Simulation summary

| compound | space group | method | remark | result | measured |
|---|---|---|---|---|---|
| Y₃Mn₃Ga₂Al | P6̄2m, #189 | DFT-r2SCAN | the magnetic order is undecided | largest atomic magnetic moment 4.09 Bohr magnetons; magnetization 0.29 T; magnitude of the spin polarization at the Fermi level 31 %; energetic preference for ferromagnetism over the lowest-lying alternative ordering -165 meV per magnetic atom | - |
| Na3Mn2Cl8 | C2/c | r2SCAN+U | the magnetic order is undecided | largest atomic magnetic moment 4.33 Bohr magnetons; magnetization 0.34 T; magnitude of the spin polarization at the Fermi level 100 %; energetic preference for ferromagnetism over the lowest-lying alternative ordering 0.0 meV per magnetic atom | - |
| MnWO4 | F-43m | r2SCAN+U | - | largest atomic magnetic moment 4.04 Bohr magnetons; magnetization 0.00 T; energetic preference for ferromagnetism over the lowest-lying alternative ordering -6.6 meV per magnetic atom | MnWO4 (P2/c): ordered moment = 4.42 μB (for Mn) |
| Sc6NiSbTe | P-6 | DFT-PBE | - | largest atomic magnetic moment 0.12 Bohr magnetons; magnetization 0.08 T; magnitude of the spin polarization at the Fermi level 3 %; energetic preference for ferromagnetism over the lowest-lying alternative ordering 2 meV per magnetic atom | - |